Calculated properties

Task: estimate the hybrid DFT (HSE06) result for Sb at the Hf position in non-crystalline aluminum-hafnium-oxygen (25 at.% Al, 12.5 at.% Hf and 62.5 at.% O) (remark: this method failed its lab check; a learned potential made the glass).
Answer: standard deviation over sites of the transition level above valence band (+1/0) 0.45 eV, standard deviation over sites of the transition level above valence band (0/-1) 0.38 eV and standard deviation over sites of the transition level above valence band (+1/-1) 0.41 eV